compound & symmetry & theory & result \\
\hline
rhombohedral Ag₃I₂Cl & #160 & r2SCAN+D4 & ρ_calc 6.01 g cm⁻³; signed distance to the hull of all other phases (positive above) 35 meV atom⁻¹ \\
half-Heusler LiMgBi & F-43m & DFT-PBE & ρ_calc 5.04 g cm⁻³; signed distance to the hull of all other phases (positive above) 144 meV atom⁻¹; E_coh per atom 2.16 eV atom⁻¹; total DOS at the Fermi energy 0.00 per eV per atom \\